compound; space group; theory; remark; K/G; longitudinal speed of sound [km s⁻¹]; speed of sound (transverse waves) [km s⁻¹]; average speed of sound [km s⁻¹]; Debye temperature [K]; amorphous limit of the lattice thermal conductivity [W/(m·K)]
KPbO₂; P1̄; r²SCAN; -; 1.61; 3.20; 1.87; 2.07; 236; 0.57
Ti₃Al₃C₅; P6₃/mmc; r²SCAN; metallic, and in good metals electrons carry most of the heat; 1.31; 10.3; 6.34; 7.00; 947; 2.6
Mg3BiSb; P21/m; r²SCAN+rVV10; -; 1.49; 3.42; 2.04; 2.26; 217; 0.44
SmPdPb; P-62m; r²SCAN; metallic, and in good metals electrons carry most of the heat; 2.58; 3.52; 1.78; 2.00; 208; 0.48
ScCu₂Ge₂; I4/mmm; r²SCAN; metallic, and in good metals electrons carry most of the heat; 2.09; 5.28; 2.86; 3.19; 380; 0.98
Fe₄NiGa₂; R3̄m; r²SCAN; metallic, and in good metals electrons carry most of the heat; 2.12; 5.60; 3.01; 3.36; 437; 1.2
MnPt₅Ga; P4/mmm; r²SCAN; metallic, and in good metals electrons carry most of the heat; 2.60; 4.23; 2.13; 2.39; 284; 0.75
Sc₂Mn₃Si; P6₃/mmc; r²SCAN; metallic, and in good metals electrons carry most of the heat; 1.10; 5.97; 3.83; 4.21; 496; 1.2